Calculated properties

Q: What does r2SCAN meta-GGA give for SrFeRuGe2 (I-4m2)?
A: The nearest neighbours (Fe–Ge) is 2.45 Å, the nearest neighbours (Ru–Ge) is 2.45 Å and the nearest neighbours (Sr–Ge) is 3.22 Å.

Q: What does r2SCAN meta-GGA give for SrYNi2P2 (P63/mmc)?
A: The reflectance (450 nm) is 27 %, the reflectance (550 nm) is 51 %, the reflectance (633 nm) is 51 % and the reflectance (650 nm) is 49 %.

Q: What does r2SCAN meta-GGA give for La₂RhSn₃ (Cm, #8)?
A: The width of hyperbolic range is 0.00 eV and the mean interband ε2 from 800 to 2500 nm is 37.

Q: What does r2SCAN meta-GGA give for Fe3PtAs4 (Pm)?
A: The electrons per atom (filled shells, As 4p) is 3.7 and the band centre from the Fermi level (filled shells, As 4p) is -4.43 eV.

Q: What does r²SCAN+rVV10 with HSE06 band edges give for I on Te's site in Au3NbTe4 (P-43m)?
A: The zero phonon line (hole capture at charge 0) is 0.89 eV, the relaxation energy (hole capture at charge 0) is 0.11 eV, the mean phonon energy (hole capture at charge 0) is 17 meV, the lower bound on the Huang Rhys factor (hole capture at charge 0) is 6.5, the classical barrier to nonradiative capture (hole capture at charge 0) is 1.34 eV and the emission peak if radiative (hole capture at charge 0) is 0.78 eV.

Task: estimate the r²SCAN, without spin-orbit coupling, over all directions result for Na₄SiO₄ (P1̄, #2).
Answer: electron effective mass 0.49 m_e

Task: estimate the r²SCAN+U result for ZnMnO3 (Pnma).
Answer: electrons per atom (filled shells, Zn 3d) 9.9, band centre from the valence band top (filled shells, Zn 3d) -4.40 eV, electrons per atom (filled shells, Mn 3d) 4.8, band centre from the valence band top (filled shells, Mn 3d) -4.04 eV, electrons per atom (filled shells, O 2p) 5.1 and band centre from the valence band top (filled shells, O 2p) -2.96 eV

Q: What does r²SCAN+D3(BJ) give for silver incorporated on the platinum sublattice in MgIrPtZn (F4̄3m, #216) (1/8 substitution)?
A: The substitution energy is 1.2 eV.